DFT results

Within r2SCAN+rVV10 and r2SCAN, TeSe (P1) (remark: signs depend on the cell's orientation) is found to have a piezoelectric modulus e<sub>21</sub> of 0.12 C/m², a piezoelectric modulus e<sub>22</sub> of 0.41 C/m², a piezoelectric modulus e<sub>23</sub> of 0.16 C/m², a piezoelectric modulus e<sub>24</sub> of -0.08 C/m², a piezoelectric modulus e<sub>25</sub> of 0.04 C/m² and a piezoelectric modulus e<sub>26</sub> of 0.62 C/m². Within r2SCAN meta-GGA, the calcium molybdenum nitride Ca<sub>3</sub>MoN<sub>4</sub> (Pmn2<sub>1</sub>) (remark: signs depend on the cell's orientation) is found to have a piezoelectric modulus e<sub>15</sub> of 0.24 C/m², a piezoelectric modulus e<sub>24</sub> of 0.22 C/m², a piezoelectric modulus e<sub>31</sub> of 0.47 C/m², a piezoelectric modulus e<sub>32</sub> of 0.45 C/m² and a piezoelectric modulus e<sub>33</sub> of -1.54 C/m².